Calculated properties

With r2SCAN meta-GGA, we obtain for cubic Pd3Bi2S2 [I213] an energy of the highest-frequency phonon mode of 40 meV.
With r2SCAN meta-GGA, we obtain for tetragonal Y2Cu2In [P4/mbm] an energy of the highest-frequency phonon mode of 24 meV.
Calculations on tetragonal NbW6Mo [P4/mmm] with r2SCAN meta-GGA yield an energy of the highest-frequency phonon mode of 32 meV.
With r2SCAN meta-GGA, we obtain for Hf2Al [I4/mcm] an energy of the highest-frequency phonon mode of 52 meV.
With PBEsol on HSE06 bands, we obtain for electrons in Cu2O [Pn-3m] an energy of the highest-frequency phonon mode of 83 meV.
Calculations on tetragonal LaRu2As2 [I4/mmm] with r2SCAN meta-GGA yield an energy of the highest-frequency phonon mode of 35 meV.
With r2SCAN meta-GGA, we obtain for tetragonal HfCuGe [I4/mmm] an energy of the highest-frequency phonon mode of 31 meV.
With r2SCAN meta-GGA, we obtain for rhombohedral Sc2InS [R-3m] an energy of the highest-frequency phonon mode of 45 meV.
Calculations on Ba4RhAuZn2 [P-6m2] with PBEsol+SOC yield an energy of the highest-frequency phonon mode of 22 meV.
With r2SCAN meta-GGA, we obtain for hexagonal Li4Ba [P63/mmc] an energy of the highest-frequency phonon mode of 44 meV.